crystal, symmetry, theory, result
Y₃Zn₄Al₇, No. 12, r²SCAN, per-atom electron population of the occupied Y(4d) states 2.5; centroid of the occupied Y 4d PDOS (EF = 0) -2.20 eV; per-atom electron population of the occupied Zn(3d) states 9.9; centroid of the occupied Zn 3d PDOS (EF = 0) -7.83 eV; per-atom electron population of the occupied Al(3p) states 2.5; centroid of the occupied Al 3p PDOS (EF = 0) -3.28 eV
YWN₃, No. 15, r²SCAN, per-atom electron population of the occupied Y(4d) states 1.3; occupied Y 4d band center relative to the valence band maximum -2.38 eV; per-atom electron population of the occupied W(5d) states 3.5; occupied W 5d band center relative to the valence band maximum -3.61 eV; per-atom electron population of the occupied N(2p) states 4.1; occupied N 2p band center relative to the valence band maximum -2.29 eV
Ce₄NbO₁₀, No. 166, r2SCAN+U, per-atom electron population of the occupied O(2p) states 4.7; centroid of the occupied O 2p PDOS (EF = 0) -4.04 eV
BaPt₂Ga₅, No. 71, r²SCAN, per-atom electron population of the occupied Ga(4p) states 2.1; centroid of the occupied Ga 4p PDOS (EF = 0) -3.61 eV
Y₃Mg₃IrCuZn, No. 174, r²SCAN, per-atom electron population of the occupied Y(4d) states 2.4; centroid of the occupied Y 4d PDOS (EF = 0) -1.87 eV; per-atom electron population of the occupied Ir(5d) states 8.3; centroid of the occupied Ir 5d PDOS (EF = 0) -2.57 eV; per-atom electron population of the occupied Cu(3d) states 9.8; centroid of the occupied Cu 3d PDOS (EF = 0) -3.16 eV
RhZnAl₄, No. 141, r²SCAN, per-atom electron population of the occupied Rh(4d) states 8.6; centroid of the occupied Rh 4d PDOS (EF = 0) -3.10 eV; per-atom electron population of the occupied Zn(3d) states 9.9; centroid of the occupied Zn 3d PDOS (EF = 0) -7.96 eV; per-atom electron population of the occupied Al(3p) states 2.2; centroid of the occupied Al 3p PDOS (EF = 0) -3.43 eV
Mg₄Pt₃, No. 166, r²SCAN, per-atom electron population of the occupied Pt(5d) states 9.5; centroid of the occupied Pt 5d PDOS (EF = 0) -3.14 eV
AgGa2Al3, C2/m, r²SCAN, per-atom electron population of the occupied Al(3p) states 2.0; centroid of the occupied Al 3p PDOS (EF = 0) -4.68 eV
YNiP, P63/mmc, r²SCAN, per-atom electron population of the occupied Y(4d) states 2.1; centroid of the occupied Y 4d PDOS (EF = 0) -2.93 eV; per-atom electron population of the occupied Ni(3d) states 8.9; centroid of the occupied Ni 3d PDOS (EF = 0) -2.13 eV; per-atom electron population of the occupied P(3p) states 4.0; centroid of the occupied P 3p PDOS (EF = 0) -4.01 eV
LaMg₃Ir, No. 11, r²SCAN, per-atom electron population of the occupied La(5d) states 2.7; centroid of the occupied La 5d PDOS (EF = 0) -2.31 eV; per-atom electron population of the occupied La(4f) states 0.2; centroid of the occupied La 4f PDOS (EF = 0) -1.75 eV; per-atom electron population of the occupied Ir(5d) states 8.3; centroid of the occupied Ir 5d PDOS (EF = 0) -2.42 eV
Bi₂(SeO₃)₂(SeO₄), No. 15, r²SCAN, per-atom electron population of the occupied O(2p) states 4.9; occupied O 2p band center relative to the valence band maximum -2.61 eV
YSc₂ZrSb₂, No. 107, r²SCAN, per-atom electron population of the occupied Sb(5s) states 1.5; centroid of the occupied Sb 5s PDOS (EF = 0) -10.11 eV; per-atom electron population of the occupied Sb(5p) states 3.8; centroid of the occupied Sb 5p PDOS (EF = 0) -3.40 eV
Cs₃PaPu₃Se₈, No. 166, r2SCAN+rVV10, per-atom electron population of the occupied Cs(5p) states 6.0; occupied Cs 5p band center relative to the valence band maximum -9.58 eV; per-atom electron population of the occupied Pa(6d) states 2.4; per-atom electron population of the occupied Pa(5f) states 1.8; occupied Pa 5f band center relative to the valence band maximum -1.08 eV; per-atom electron population of the occupied Pu(6d) states 2.0
Rb₂Ca₂UO₆, No. 12, r²SCAN, per-atom electron population of the occupied O(2p) states 4.9; occupied O 2p band center relative to the valence band maximum -1.48 eV
BaNi₂In, No. 166, r²SCAN, per-atom electron population of the occupied In(5p) states 2.8; centroid of the occupied In 5p PDOS (EF = 0) -2.49 eV
LaFeRuGe₂, No. 119, r²SCAN, per-atom electron population of the occupied La(5d) states 2.2; centroid of the occupied La 5d PDOS (EF = 0) -2.76 eV; per-atom electron population of the occupied La(4f) states 0.2; centroid of the occupied La 4f PDOS (EF = 0) -2.01 eV; per-atom electron population of the occupied Fe(3d) states 6.6; centroid of the occupied Fe 3d PDOS (EF = 0) -3.06 eV